Calculated properties

r²SCAN+rVV10 run on sodium scandium bromide (Na3ScBr6) (space group P21/c, no. 14) finished: unit-cell volume = 542.4 Å³, number of atoms in the cell = 20
r²SCAN+D3(BJ)-ATM run on Hf4N2O5 (space group I4cm, no. 108) finished: unit cell volume (88 atoms) = 1021 Å³